DFT results

PET-OMat-S (machine-learned potential) gives zirconium vanadium titanium silicide (ZrVTi$_2$Si$_4$) (Cmmm) a conventional cell volume of 243.2 Å³, a number of formula units Z of 2 and a volume per atom of 15.20 Å³. r2SCAN+rVV10 predicts that cesium iridium aluminum antimonide (CsIr$_4$Al$_3$Sb) (P4/nmm) has a conventional cell volume (18 atoms) of 336.4 Å³ and a volume per atom of 18.69 Å³. MACE-MPA-0 (machine-learned potential) gives Te$_2$SnO$_6$ (P2$_1$/c) a conventional cell volume (Z = 2) of 338.7 Å³. GFN1-xTB (tight binding) gives cobalt nickel silicide (CoNiSi$_4$) (P4/mmm) a conventional cell volume of 84.95 Å³ and a number of formula units Z of 1.